First-principles data

At the r2SCAN level, rock-salt CrN (Fm-3m) shows a maximum phonon wavenumber of 690 cm^-1, a mean phonon frequency of 405 cm^-1, a Debye characteristic temperature from the first moment of the phonon spectrum of 776 K, a largest phonon DOS gap of 0 cm^-1, a ZPE of 75.3 meV per atom and a specific heat capacity at constant volume c_V (T = 298 K) of 0.548 kJ/(kg K).
According to r²SCAN+rVV10, CsNdTe₂ (cesium neodymium telluride) (R-3m, #166) has a maximum phonon wavenumber of 160 cm^-1, a highest Γ-point LO phonon wavenumber of 160 cm^-1, a mean phonon frequency of 84 cm^-1, a Debye characteristic temperature from the first moment of the phonon spectrum of 161 K, a largest phonon DOS gap of 0 cm^-1 and a ZPE of 15.6 meV per atom.
At the r2SCAN level, Cu₇Si (copper silicide) (Fm-3m, #225) shows a maximum phonon wavenumber of 287 cm^-1, a mean phonon frequency of 177 cm^-1, a Debye characteristic temperature from the first moment of the phonon spectrum of 340 K, a largest phonon DOS gap of 0 cm^-1, a ZPE of 32.9 meV per atom and a specific heat capacity at constant volume c_V (T = 298 K) of 0.395 kJ/(kg K).
At the r2SCAN level, Ir₂S₃ (iridium sulfide) (Pbcn, #60) shows a maximum phonon wavenumber of 471 cm^-1, a mean phonon frequency of 279 cm^-1, a Debye characteristic temperature from the first moment of the phonon spectrum of 535 K, a largest phonon DOS gap of 113 cm^-1, a ZPE of 51.8 meV per atom and a specific heat capacity at constant volume c_V (T = 298 K) of 0.219 kJ/(kg K).
At the r2SCAN level, Sr2Al2SiO7 (P21) shows a maximum phonon wavenumber of 1049 cm^-1, a highest Γ-point LO phonon wavenumber of 1049 cm^-1, a mean phonon frequency of 433 cm^-1, a Debye characteristic temperature from the first moment of the phonon spectrum of 830 K, a largest phonon DOS gap of 89 cm^-1 and a ZPE of 80.5 meV per atom.
At the r2SCAN level, Cu₄(NH₃)(CN₂)₂ (P6₃mc, #186) shows a maximum phonon wavenumber of 3472 cm^-1, a highest Γ-point LO phonon wavenumber of 3466 cm^-1, a mean phonon frequency of 742 cm^-1, a Debye characteristic temperature from the first moment of the phonon spectrum of 1424 K, a largest phonon DOS gap of 1122 cm^-1 and a ZPE of 138.1 meV per atom.
According to r2SCAN, inverse spinel CuGa₂O₄ (Imma, #74) has a maximum phonon wavenumber of 726 cm^-1, a mean phonon frequency of 368 cm^-1, a Debye characteristic temperature from the first moment of the phonon spectrum of 706 K, a largest phonon DOS gap of 0 cm^-1, a ZPE of 68.5 meV per atom and a specific heat capacity at constant volume c_V (T = 298 K) of 0.495 kJ/(kg K).
At the r²SCAN+rVV10 level, ScPSe₄ (C2/m, #12) shows a maximum phonon wavenumber of 467 cm^-1, a highest Γ-point LO phonon wavenumber of 467 cm^-1, a mean phonon frequency of 188 cm^-1, a Debye characteristic temperature from the first moment of the phonon spectrum of 360 K, a largest phonon DOS gap of 81 cm^-1 and a ZPE of 34.9 meV per atom.
According to r2SCAN, W₅Ge₃ (tungsten germanide) (I4/mcm, #140) has a maximum phonon wavenumber of 317 cm^-1, a mean phonon frequency of 157 cm^-1, a Debye characteristic temperature from the first moment of the phonon spectrum of 302 K, a largest phonon DOS gap of 0 cm^-1, a ZPE of 29.2 meV per atom and a specific heat capacity at constant volume c_V (T = 298 K) of 0.166 kJ/(kg K).
According to r2SCAN, Pb₃O(OH)₂I₂ (C2/m, #12) has a maximum phonon wavenumber of 3779 cm^-1, a highest Γ-point LO phonon wavenumber of 3779 cm^-1, a mean phonon frequency of 444 cm^-1, a Debye characteristic temperature from the first moment of the phonon spectrum of 852 K, a largest phonon DOS gap of 3058 cm^-1 and a ZPE of 82.6 meV per atom.
According to r2SCAN, Na2HoMoO4(PO4) (Ibca) has a maximum phonon wavenumber of 1156 cm^-1.
According to r2SCAN, the Co-Ga compound Co₃Ga₄ (R-3m, #166) has a maximum phonon wavenumber of 292 cm^-1, a mean phonon frequency of 184 cm^-1, a Debye characteristic temperature from the first moment of the phonon spectrum of 353 K, a largest phonon DOS gap of 0 cm^-1, a ZPE of 34.2 meV per atom and a specific heat capacity at constant volume c_V (T = 298 K) of 0.357 kJ/(kg K).
At the r2SCAN level, Ba₂Zn(BO₃)₂ (R-3m, #166) shows a maximum phonon wavenumber of 1323 cm^-1, a highest Γ-point LO phonon wavenumber of 1323 cm^-1, a mean phonon frequency of 436 cm^-1, a Debye characteristic temperature from the first moment of the phonon spectrum of 837 K, a largest phonon DOS gap of 233 cm^-1 and a ZPE of 81.2 meV per atom.
At the r2SCAN level, MgZn₃S₄ (magnesium zinc sulfide) (P-43m, #215) shows a maximum phonon wavenumber of 402 cm^-1, a highest Γ-point LO phonon wavenumber of 397 cm^-1, a mean phonon frequency of 223 cm^-1, a Debye characteristic temperature from the first moment of the phonon spectrum of 427 K, a largest phonon DOS gap of 40 cm^-1 and a ZPE of 41.4 meV per atom.
At the r²SCAN+U level, Sc₃MoO₆ (scandium molybdenum oxide) (R-3, #148) shows a maximum phonon wavenumber of 702 cm^-1, a highest Γ-point LO phonon wavenumber of 701 cm^-1, a mean phonon frequency of 369 cm^-1, a Debye characteristic temperature from the first moment of the phonon spectrum of 709 K, a largest phonon DOS gap of 18 cm^-1 and a ZPE of 68.7 meV per atom.
At the r2SCAN level, BaRhF5 (P212121) shows a maximum phonon wavenumber of 595 cm^-1, a mean phonon frequency of 270 cm^-1, a Debye characteristic temperature from the first moment of the phonon spectrum of 517 K, a largest phonon DOS gap of 80 cm^-1, a ZPE of 50.1 meV per atom and a specific heat capacity at constant volume c_V (T = 298 K) of 0.439 kJ/(kg K).
According to r²SCAN+U, Ni₂CoTeO₆ (R3, #146) has a maximum phonon wavenumber of 700 cm^-1, a highest Γ-point LO phonon wavenumber of 688 cm^-1, a mean phonon frequency of 371 cm^-1, a Debye characteristic temperature from the first moment of the phonon spectrum of 711 K, a largest phonon DOS gap of 19 cm^-1 and a ZPE of 68.9 meV per atom.
At the r²SCAN+U level, BaCo₄InO₇ (barium cobalt indium oxide) (P1, #1) shows a maximum phonon wavenumber of 657 cm^-1, a highest Γ-point LO phonon wavenumber of 650 cm^-1, a mean phonon frequency of 302 cm^-1, a Debye characteristic temperature from the first moment of the phonon spectrum of 579 K, a largest phonon DOS gap of 82 cm^-1 and a ZPE of 56.1 meV per atom.
According to r2SCAN, SrAs₂O₆ (P-31m, #162) has a maximum phonon wavenumber of 779 cm^-1, a highest Γ-point LO phonon wavenumber of 779 cm^-1, a mean phonon frequency of 423 cm^-1, a Debye characteristic temperature from the first moment of the phonon spectrum of 811 K, a largest phonon DOS gap of 10 cm^-1 and a ZPE of 78.6 meV per atom.
According to r²SCAN+U, Ca₃NiMnO₆ (calcium nickel manganese oxide) (R-3c, #167) has a maximum phonon wavenumber of 675 cm^-1, a mean phonon frequency of 334 cm^-1, a Debye characteristic temperature from the first moment of the phonon spectrum of 641 K, a largest phonon DOS gap of 22 cm^-1, a ZPE of 62.2 meV per atom and a specific heat capacity at constant volume c_V (T = 298 K) of 0.660 kJ/(kg K).
At the r2SCAN level, FeN₂ (iron nitride) (Pnnm, #58) shows a maximum phonon wavenumber of 1109 cm^-1, a mean phonon frequency of 502 cm^-1, a Debye characteristic temperature from the first moment of the phonon spectrum of 963 K, a largest phonon DOS gap of 311 cm^-1, a ZPE of 93.3 meV per atom and a specific heat capacity at constant volume c_V (T = 298 K) of 0.568 kJ/(kg K).
At the r²SCAN+U level, Ni(BF4)F (C2/c) shows a maximum phonon wavenumber of 1169 cm^-1, a highest Γ-point LO phonon wavenumber of 1169 cm^-1, a mean phonon frequency of 413 cm^-1, a Debye characteristic temperature from the first moment of the phonon spectrum of 793 K, a largest phonon DOS gap of 196 cm^-1 and a ZPE of 76.9 meV per atom.
At the r²SCAN+rVV10 level, Cu₂CrSe₄ (copper chromium selenide) (I-42m, #121) shows a maximum phonon wavenumber of 383 cm^-1, a highest Γ-point LO phonon wavenumber of 378 cm^-1, a mean phonon frequency of 180 cm^-1, a Debye characteristic temperature from the first moment of the phonon spectrum of 345 K, a largest phonon DOS gap of 108 cm^-1 and a ZPE of 33.5 meV per atom.
According to r²SCAN+rVV10, NH4(HF)3F (R3c) has a maximum phonon wavenumber of 3433 cm^-1, a highest Γ-point LO phonon wavenumber of 3433 cm^-1, a mean phonon frequency of 1108 cm^-1, a Debye characteristic temperature from the first moment of the phonon spectrum of 2126 K, a largest phonon DOS gap of 1066 cm^-1 and a ZPE of 206.1 meV per atom.
According to r²SCAN+U, Li₂MnSiO₄ (Pc, #7) has a maximum phonon wavenumber of 1001 cm^-1, a highest Γ-point LO phonon wavenumber of 998 cm^-1, a mean phonon frequency of 442 cm^-1, a Debye characteristic temperature from the first moment of the phonon spectrum of 847 K, a largest phonon DOS gap of 212 cm^-1 and a ZPE of 82.1 meV per atom.
At the r2SCAN level, Mg₃Nb₂O₈ (magnesium niobium oxide) (C2/m, #12) shows a maximum phonon wavenumber of 886 cm^-1, a highest Γ-point LO phonon wavenumber of 881 cm^-1, a mean phonon frequency of 395 cm^-1, a Debye characteristic temperature from the first moment of the phonon spectrum of 758 K, a largest phonon DOS gap of 93 cm^-1 and a ZPE of 73.4 meV per atom.
At the r2SCAN level, Sc₃InS₆ (scandium indium sulfide) (R3, #146) shows a maximum phonon wavenumber of 392 cm^-1, a highest Γ-point LO phonon wavenumber of 392 cm^-1, a mean phonon frequency of 211 cm^-1, a Debye characteristic temperature from the first moment of the phonon spectrum of 404 K, a largest phonon DOS gap of 0 cm^-1 and a ZPE of 39.2 meV per atom.
According to r²SCAN+rVV10, Pb₃SbBr₃ (P2₁/m, #11) has a maximum phonon wavenumber of 144 cm^-1, a highest Γ-point LO phonon wavenumber of 140 cm^-1, a mean phonon frequency of 75 cm^-1, a Debye characteristic temperature from the first moment of the phonon spectrum of 144 K, a largest phonon DOS gap of 0 cm^-1 and a ZPE of 13.9 meV per atom.
According to r2SCAN, YAl2Si2 (P-3m1) has a maximum phonon wavenumber of 393 cm^-1, a mean phonon frequency of 244 cm^-1, a Debye characteristic temperature from the first moment of the phonon spectrum of 468 K, a largest phonon DOS gap of 57 cm^-1, a ZPE of 45.3 meV per atom and a specific heat capacity at constant volume c_V (T = 298 K) of 0.551 kJ/(kg K). When it is measured, the Debye temperature is 390 K (CaAl2Si2 type, polycrystal, calorimetric, trace of Al impurity, relaxation calorimetry).
According to r²SCAN+rVV10, MgZnSe₂ (magnesium zinc selenide) (Pna2₁, #33) has a maximum phonon wavenumber of 326 cm^-1, a highest Γ-point LO phonon wavenumber of 326 cm^-1, a mean phonon frequency of 173 cm^-1, a Debye characteristic temperature from the first moment of the phonon spectrum of 332 K, a largest phonon DOS gap of 47 cm^-1 and a ZPE of 32.2 meV per atom.
At the r2SCAN level, VBO₄ (I-4, #82) shows a maximum phonon wavenumber of 1130 cm^-1 and a highest Γ-point LO phonon wavenumber of 1129 cm^-1.
At the r2SCAN level, Ta₄Ir₅Sb₅ (tantalum iridium antimonide) (I-4, #82) shows a maximum phonon wavenumber of 232 cm^-1, a highest Γ-point LO phonon wavenumber of 232 cm^-1, a mean phonon frequency of 152 cm^-1, a Debye characteristic temperature from the first moment of the phonon spectrum of 292 K, a largest phonon DOS gap of 0 cm^-1 and a ZPE of 28.3 meV per atom.